tetragonal TaZrSrBaO6 in P4/nmm, #129 ([001]–[110] shear strain: +1.5%) was studied in r²SCAN (remark: doubtful: the cell may not be fully relaxed), where its shortest Ba–neighbor distance in the first coordination shell equals 2.906 Å.